DFT results

## chalcopyrite AgGaS2 (I-42d)
r2SCAN+D4 results
G_iso: 19.2 GPa
aggregate Young's modulus: 52.9 GPa
polycrystalline Poisson's ratio ν: 0.376
elastic constant C11: 93.0 GPa
elastic constant C12: 63.5 GPa
elastic constant C13: 62.4 GPa
measured: shear modulus 19 GPa, Young's modulus 52 GPa, Poisson's ratio 0.37, C11 87.9 GPa (tetragonal, single crystal, 298 K), C12 58.4 GPa (chalcopyrite, Brillouin scattering), C13 59.2 GPa (chalcopyrite, Brillouin scattering)

## hcp Dy
vdW-DF2 results
G_iso: 23.2 GPa
aggregate Young's modulus: 58.5 GPa
polycrystalline Poisson's ratio ν: 0.262
elastic constant C11: 68.4 GPa
elastic constant C12: 22.2 GPa
elastic constant C13: 27.1 GPa
measured: shear modulus 25.4 GPa (low reliability), Young's modulus 63 GPa (293 K), Poisson's ratio 0.243 (hcp), C11 74.66 GPa (α, hcp, single crystal, 298 K, adiabatic), C12 26.16 GPa (hexagonal, single crystal, 298 K), C13 22.33 GPa (α, hcp, single crystal, 298 K, adiabatic)